When beta-cupric pyrophosphate is calculated with vdW-DF3-opt2, the net spin moment is 0.0 μ_B/atom. We ran r²SCAN on scandium sesquichloride (C2/m) and found that its net spin moment is 0.0 μ_B/atom. When La$_{2}$O$_{2}$(TeO$_{3}$) (P2$_{1}$) is calculated with PBE, the net spin moment is 0.0 μ_B/atom. We ran PBE on HoPt$_{2}$Ge$_{2}$ (P4/nmm) (remark: 4f moments left out) and found that its net spin moment is 0.0 μ_B/atom.